DFT results

Cu2Ba2S3 (space group C2/m) | r²SCAN+SOC | valence spin splitting: 0.00 meV | valence spin splitting coefficient α: 0.00 eV Å | conduction spin splitting: 0.00 meV | conduction spin splitting coefficient α: 0.00 eV Å